Calculated properties

According to RPBE, HfSc3N4 (Pm-3m) has a cell volume V (Z = 1) of 93.83 Å³ and a volume per atom of 11.73 Å³.
At the PBEsol level, Ge2BiSb3Te4Se4 (Cm) shows a cell volume V of 814.0 Å³ and a number of formula units Z of 2.
At the HSE06 level, CaLaRu4P4 (Cmmm) shows a cell volume V (20 atoms) of 329.0 Å³.
At the PBEsol level, Cu2InSn (Amm2) shows a cell volume V of 139.6 Å³, a number of atoms in the cell of 8 and a volume per atom of 17.45 Å³.
At the r2SCAN level, Ta8Ni33Te8 (P4mm) shows a cell volume V (Z = 1) of 719.3 Å³.
According to r²SCAN+D4, antifluorite Rb2Se (Fm-3m) has a cell volume V of 517.4 Å³ and a number of atoms in the cell of 12.
At the PBE+D3(BJ) level, Sn4Se3S5 (Cm) shows a cell volume V (24 atoms) of 566.4 Å³.
According to PET-OMAD-S (machine-learned potential), monoclinic Ni3Se4 has a cell volume V (14 atoms) of 223.6 Å³.
At the r²SCAN+U+rVV10 level, Tl3MnO4 (P63) shows a cell volume V (16 atoms) of 306.4 Å³.
At the r²SCAN+rVV10 level, Ag4WTe4 (P-1) shows a cell volume V of 1719 Å³ and a number of atoms in the cell of 72.
According to HSE06, CuZnP (F-43m) has a cell volume V (Z = 4) of 183.2 Å³.
According to r2SCAN, Tm2GaGe (P21/m) has a cell volume V (8 atoms) of 175.8 Å³.
According to GFN1-xTB (tight binding), Ga4NP3 (R3m) has a cell volume V (hexagonal axes, Z = 3) of 487.4 Å³ and a volume per atom of 20.31 Å³.
According to optPBE-vdW, RuGe2 (Pnnm) has a cell volume V (6 atoms) of 105.0 Å³ and a volume per atom of 17.50 Å³.
At the PBEsol level, GaAl5 (P-3m1) shows a cell volume V (6 atoms) of 98.64 Å³ and a volume per atom of 16.44 Å³.
According to r²SCAN+U, CsMo2O2(PO4)(P2O7) (P21) has a cell volume V of 1197 Å³ and a number of atoms in the cell of 76.
According to r²SCAN+U, WSiO3 (Pmma) has a cell volume V (10 atoms) of 133.0 Å³.
At the r2SCAN level, Y3CoO6 (Cmc21) shows a cell volume V of 529.6 Å³ and a number of atoms in the cell of 40.
At the r2SCAN level, TaVSn (Imma) shows a cell volume V (12 atoms) of 209.1 Å³.
According to r2SCAN, K2Pt2Ge (C2/c) has a cell volume V of 487.4 Å³ and a number of atoms in the cell of 20.
At the GFN1-xTB (tight binding) level, InGa2P3 (Imm2) shows a cell volume V (Z = 2) of 280.6 Å³ and a volume per atom of 23.38 Å³.
At the r²SCAN+rVV10 level, Sr2GeSe2S2 (Ama2) shows a cell volume V of 748.2 Å³ and a number of atoms in the cell of 28.
At the r2SCAN level, GdScPd (P-62m) shows a cell volume V of 210.5 Å³ and a number of formula units Z of 3.
At the r2SCAN level, GaAlB2Sb4 (Cm) shows a cell volume V (16 atoms) of 371.4 Å³.